Calculated properties

[HSE] tetragonal TaZn2Al [P4/mmm, tetragonal] (remark: doubtful): Fermi-surface average of vF = 9.069 10⁵ m/s
[r2SCAN+rVV10] monoclinic GdCBr [C2/m, monoclinic] (remark: metallic, and in good metals electrons carry most of the heat): bulk/shear modulus ratio = 1.86, longitudinal sound velocity = 3.00 km s⁻¹, transverse acoustic velocity = 1.68 km s⁻¹, average sound velocity = 1.87 km s⁻¹, T_Debye = 199 K, glass limit of κ_lat = 0.45 W/mK
[r²SCAN] rhombohedral RBBF [R-3c, rhombohedral], neutral O monovacancy (V_O), O-rich chemical potentials: formation energy before relaxation = 7.54 eV, ΔM_tot = 0.0 Bohr magnetons
[r²SCAN] LiCaN [Pnma]: elastic constant C11 = 129 GPa, elastic constant C12 = 43.1 GPa, elastic constant C13 = 59.6 GPa, elastic constant C22 = 148 GPa, elastic constant C23 = 33.5 GPa, elastic constant C33 = 128 GPa
[r2SCAN+U] tetragonal NiScTeO6 [P4_2nm, tetragonal] (remark: without LO-TO splitting): top zone-centre optical mode = 759 cm⁻¹
[PET-OMAD-S (machine-learned potential)] YPt2Al [P63/mmc]: volume per atom = 18.3 Å³/atom
[r²SCAN] orthorhombic EuIrGe2 [Cmcm, orthorhombic]: RMS atomic displacement (Eu, a axis, 298 K) = 0.095 Å, rms vibrational amplitude of Eu in the b direction at 298 K = 0.092 Å, root-mean-square displacement of europium along the c axis at 298 K = 0.097 Å, RMS atomic displacement (Ir, a axis, 298 K) = 0.091 Å, rms vibrational amplitude of Ir in the b direction at 298 K = 0.080 Å, root-mean-square displacement of iridium along the c axis at 298 K = 0.091 Å
[HSE] monoclinic Cd4(SH)S3Cl [P2_1/m, monoclinic]: computed smallest valence-to-conduction band separation at the same k-point = 2.59 eV, computed Eg (with SOC) = 2.58 eV